Calculated properties

Within r2SCAN+U+rVV10, C12H24Ba2Cl2N4NiO18 (space group P-1, #2) is found to have an electron mass (at 9° from the normal to the bc plane) of 25 m_e.

Within r2SCAN+rVV10, C4H14I6N2Pb (space group P2_1/c, #14) is found to have an electron mass (along b) of 0.33 m_e, an electron mass (along c) of 0.33 m_e and an electron mass (normal to the bc plane) of 27 m_e.

Within r2SCAN+rVV10, Rb2MgTe2 (space group Ibam, #72) is found to have an electron mass (along c) of 0.24 m_e, an electron mass (along a) of 0.25 m_e and an electron mass (along b) of 0.27 m_e.

Within r2SCAN, Li5PaSe5 (space group C2/m, #12) is found to have an electron mass (along b) of 4.3 m_e and an electron mass (at 2° from [10−1]) of 31 m_e.